Calculated properties

At the r2SCAN+U level, Ni$_{2}$MnGeO$_{6}$ (No. 146) shows a S$_{vib}$(50 K) of 4 J/(mol K), a S$_{vib}$(100 K) of 23 J/(mol K), a S$_{vib}$(200 K) of 87 J/(mol K), a S$_{vib}$(298 K) of 151 J/(mol K), a S$_{vib}$(600 K) of 298 J/(mol K) and a S$_{vib}$(1000 K) of 418 J/(mol K).